DFT results

| formula | space group | system | method | result |
|---|---|---|---|---|
| L12 Co3V | - | - | DFT-LDA | density of states within about 0.2 eV of the Fermi energy 0.857 states/eV per atom; average Fermi velocity 2.867 10⁵ m/s |
| sodium hexafluoroscandate (Na3ScF6) | P21/c, #14 | (001) facet, 8.1 Å thin film | r2SCAN+D3(BJ) | surface energy σ 0.61 J/m² |
| O5Ti2V | Cmcm, #63 | - | r2SCAN+U | shear modulus μ 74.2 GPa; elastic modulus 197 GPa; ν 0.33; volumetric mass density 4.06 g/cc; modulus of hydrostatic compression 189 GPa; elastic anisotropy index Aᵁ 0.33 |
| Ba3Mo2O8 | C2, #5 | - | r2SCAN+U | volumetric mass density 5.53 g/cc; formation energy with respect to competing phases 73 meV atom⁻¹ |
| MgO3Sn2(101) surface | Pnma, #62 | Sn termination above O, from the bulk band edges | r2SCAN meta-GGA | surface electron affinity (EA) 3.29 eV |
| Pt2Ga3 | P-3m1 | - | r2SCAN meta-GGA | average QTAIM charge of Pt -1.14 e; average QTAIM charge of Ga 0.76 e |
| Rb2Se2TeTi | C2/m, #12 | - | r2SCAN+rVV10 | principal component of the electric field gradient at the titanium site 4.13 ×10²¹ V/m²; quadrupole asymmetry parameter for titanium 0.36; absolute value of the nuclear quadrupole coupling constant of titanium 24.7 MHz; highest zero-field quadrupole resonance frequency of the Ti nuclei 5.22 MHz; principal component of the electric field gradient at the tellurium site 5.57 ×10²¹ V/m²; quadrupole asymmetry parameter for tellurium 0.92 |
| CdSc2Se4 | Fd-3m | - | full matrix elements in PBEsol, on HSE06's bands | μ_e from full e–ph matrix elements 260 cm²/(V s) |
| Cu2S2SeSi | Imm2, #44 | - | r2SCAN meta-GGA | 1D u_rms(Cu) at 298 K 0.124 Å; 1D u_rms(Si) at 298 K 0.086 Å; 1D u_rms(Se) at 298 K 0.087 Å; 1D u_rms(S) at 298 K 0.093 Å |
| SrCa3Ir | C2/m | 193Ir Mössbauer spectrum | r2SCAN meta-GGA | iridium isomer shift referenced to metallic iridium 2.40 mm/s |
| BaC2F2O6Pb2 | R-3m, #166 | - | r2SCAN+rVV10 | principal component of the electric field gradient at the carbon site 3.06 ×10²¹ V/m²; quadrupole asymmetry parameter for carbon 0.00; principal component of the electric field gradient at the oxygen site 10.8 ×10²¹ V/m²; quadrupole asymmetry parameter for oxygen 0.71; absolute value of the nuclear quadrupole coupling constant of oxygen 6.69 MHz; highest zero-field quadrupole resonance frequency of the O nuclei 1.86 MHz |
| Cl4IRb5 | I4/mmm, #139 | - | WC | formation energy per atom -2.08 eV atom⁻¹ |
| Ag2SiO3 | P212121 | - | r2SCAN meta-GGA | Fröhlich α (electrons) 1.71; polaron binding energy for electrons 68 meV; polaron-renormalized electron effective mass 0.69 m_e; Fröhlich α (holes) 4.10; stabilisation energy of the hole polaron 169 meV; average ħω_LO 39 meV |
| Au5Ba2Ga4 | Fmmm, #69 | - | r2SCAN meta-GGA | reflectivity (450 nm) 57 %; reflectivity (550 nm) 57 %; reflectivity (633 nm) 62 %; reflectivity (650 nm) 63 % |
| potassium oxide (K2O) | Pnma, #62 | - | HSE06 hybrid DFT | calculated minimum direct band gap 3.616 eV |
| Mg2AgZn16 | R3m | - | r2SCAN meta-GGA | silver 4d occupation number per atom 9.9; occupied Ag 4d band center relative to the Fermi level -5.51 eV; zinc 3d occupation number per atom 10; occupied Zn 3d band center relative to the Fermi level -8.05 eV |